DFT results

Mo5O12 (space group Pbcn) by r2SCAN+U → formation enthalpy -1.98 eV atom⁻¹
FeCr4F12 (space group Immm, #71) by r2SCAN+U → formation enthalpy -2.77 eV atom⁻¹
W4Ge3 (space group P4/mmm) by r2SCAN → formation enthalpy 0.10 eV atom⁻¹
NaCa5Ni4O12 (space group C2, #5) by r2SCAN+U → formation enthalpy -2.08 eV atom⁻¹